Calculated properties

r2SCAN with HSE06 band edges run on CaSnF6 [R-3, No. 148], H interstitial defect, in the growth that favours it most finished: formation energy with Fermi level at valence band top (charge +1) = -3.72 eV, formation energy with Fermi level at valence band top (charge 0) = 2.61 eV, formation energy with Fermi level at valence band top (charge -1) = 8.74 eV
r²SCAN run on LaRh3Sb2 [C2/m, No. 12] finished: formation energy = -0.82 eV/atom
r2SCAN+U run on MnCrF4 [P2_1/c, No. 14] finished: field gradient Vzz (Mn) = -3.44 ×10²¹ V/m², field gradient's asymmetry (Mn) = 0.49, quadrupole coupling size (Mn) = 27.4 MHz, highest NQR line (Mn) = 7.89 MHz, field gradient Vzz (Cr) = -4.73 ×10²¹ V/m², field gradient's asymmetry (Cr) = 0.05
HSE06 + spin-orbit coupling run on PtIn6Si2O9 [Fm-3m, No. 225], free carriers (electrons) finished: Seebeck coefficient at 900 K (doping 1e+18 per cm³) = -614 μV/K, Seebeck coefficient at 900 K (doping 1e+19 per cm³) = -416 μV/K, Seebeck coefficient at 900 K (doping 1e+20 per cm³) = -225 μV/K, Seebeck coefficient at 900 K (doping 1e+21 per cm³) = -76 μV/K
r2SCAN+U run on MgMn2MoO6 [Pna2_1, No. 33] finished: formation energy = -2.20 eV/atom
DD-RSH-CAM run on BaZrN2 [P4/nmm, No. 129], interstitial Zr (remark: further charges may be stable) finished: transition level above valence band (+4/+3) = 2.29 eV, transition level below conduction band (+4/+3) = 0.08 eV, transition level above valence band (+3/+2) = 2.32 eV, transition level below conduction band (+3/+2) = 0.05 eV, transition level above valence band (+2/+1) = 2.35 eV, transition level below conduction band (+2/+1) = 0.02 eV
r²SCAN run on Hf5ZrN5 [C2/m, No. 12] finished: nearest neighbours (Hf–N) = 2.20 Å, nearest neighbours (Zr–N) = 2.27 Å
GGA-PBEsol run on stannite-type CuMn2InSe4, -0.75% biaxial strain in the (001) plane finished: magnetic moment = 0.00 μB/atom
EV93 run on AlB2-type MnB2 [P6/mmm], +1.5% uniaxial strain along [1-100] finished: calculated band gap = 0.00 eV [experimental value: unstrained MnB2 (P6/mmm): band gap = 0 eV (a metal, no gap)]
HSE run on K3AgO2 [Ibam, No. 72] finished: calculated least direct gap = 3.11 eV, calculated band gap with spin-orbit coupling = 3.10 eV
r²SCAN run on Ca2SiSe4 [Ama2, No. 40] finished: mean electronic relative permittivity = 5.429, long-wavelength refractive index (mean over directions) = 2.330
r2SCAN with HSE06 band edges run on Zr/ZnSe (110) (remark: this method failed a lab check: a barrier's change between two contacts on one III–V crystal; this method failed a lab check: a barrier's change between two nitrides or other such compounds on Si or Ge) finished: electron barrier = 0.42 eV, hole barrier = 1.87 eV
r²SCAN run on Mn23B2C4 [Imm2, No. 44] finished: formation energy = -0.04 eV/atom
r²SCAN run on Pd5Te [Cmmm, No. 65] finished: mean Bader charge (Pd) = -0.08 e, mean Bader charge (Te) = 0.42 e
r²SCAN run on LaPd4Cu2 [I4/mmm] finished: formation energy = -0.45 eV/atom
r²SCAN run on Mn3NiP2 [Pmc21] finished: largest atomic moment = 3.69 μB, magnetisation = 0.77 T, size of the spin polarisation at Fermi level = 65 %, lead of parallel spins over the best other order = -79 meV per magnetic atom
SevenNet-l3i5 (machine-learned potential) run on 6H-Ba3SrTa2O9, +1.6% biaxial strain in the (0001) plane finished: energy relative to the unstrained cell = 4.211 meV/atom, mean in-plane stress, positive in tension = 2.435 GPa
r²SCAN run on Sc2Mg2PdPt2Zn (001) [P-4m2, No. 115], top layer half a plane of PtZn, then ScMg finished: mean surface energy = 1.46 J/m², mean tensile surface stress averaged over directions = 0.7 N/m
r2SCAN+D3(BJ) run on WSTe [R3m, No. 160], -1.5% biaxial strain in the (0001) plane finished: strain normal to the (0001) plane = 0.876 %
r²SCAN run on La8CoPdPt2 [P2/m, No. 10] finished: field gradient Vzz (Co) = -5.95 ×10²¹ V/m², field gradient's asymmetry (Co) = 0.92, quadrupole coupling size (Co) = 60.4 MHz, highest NQR line (Co) = 11.8 MHz, field gradient Vzz (Pd) = -11.0 ×10²¹ V/m², field gradient's asymmetry (Pd) = 0.85
r2SCAN+U run on BiCr2TaO8 [Cmmm, No. 65] finished: energy above hull = 116 meV/atom, density = 7.61 g/cm³, formation energy with spin-orbit coupling = -2.145 eV/atom
r²SCAN run on LaRhAsN [P4/nmm, No. 129] finished: shear modulus = 69.9 GPa, Young's modulus = 181 GPa, Poisson ratio = 0.29, density = 8.04 g/cm³, hydrostatic bulk modulus = 142 GPa, universal anisotropy index = 0.26
r²SCAN run on MoRh2Pt6 [P4_2/mnm, No. 136] finished: field gradient Vzz (Mo) = -1.47 ×10²¹ V/m², quadrupole coupling size (Mo) = 0.784 MHz, highest NQR line (Mo) = 0.233 MHz, field gradient Vzz (Rh) = -1.51 ×10²¹ V/m², field gradient's asymmetry (Rh) = 0.50
linear response in PBEsol, with spin-orbit coupling run on Pb2La4Cl3 [P-3m1, No. 164] finished: electron-phonon coupling λ, with spin-orbit coupling = 0.43
r2SCAN+rVV10 run on CuAl2SbO6 [P-1, No. 2] finished: formation energy = -2.29 eV/atom
r2SCAN+U run on nickel(II) tungstate [C2/m, No. 12], at 300 K finished: frequency below which heat is carried in 100 nm grains (50%) = 64 cm-1, frequency below which heat is carried in 100 nm grains (90%) = 214 cm-1
HSE run on Rb4ZnCdGeSn [Cm, No. 8], Cm order with 67% unlike pairs finished: calculated band gap = 0.82 eV
r²SCAN run on BaSr2Mg2 [P4/mbm] finished: mean Bader basin volume (Ba) = 39.6 Å³, mean Bader basin volume (Sr) = 27.3 Å³, mean Bader basin volume (Mg) = 55.8 Å³
SG4 run on Sr2SeTe [R3m, No. 160] finished: calculated band gap = 1.65 eV
PET-MAD-S 1.6 (machine-learned potential) run on AgGa2AsSe2 [I-4m2, No. 119] finished: formation energy = -0.49 eV/atom
r2SCAN+rVV10 with HSE06 band edges run on O1-NiO2 [P-3m1], O vacancy, in equilibrium with the phases into which the crystal would decompose finished: formation energy with Fermi level at valence band top (charge 0) = 2.04 eV, formation energy with Fermi level at valence band top (charge -1) = 3.82 eV, formation energy with Fermi level at valence band top (charge -2) = 6.40 eV
r2SCAN+U run on Ca2FeAl2Si3O13 [P21/m] finished: largest spin moment within a sphere = 3.96 μB